tetragonal MgScNO (space group P4/mmm) (at 7.5 GPa) was studied in HSEsol, where its computed band gap equals 1.81 eV.
Within OFR2, monoclinic potassium fluoroselenite (space group P2₁/m) (-0.8% axial strain in the [100] direction) is found to have a computed band gap of 3.20 eV.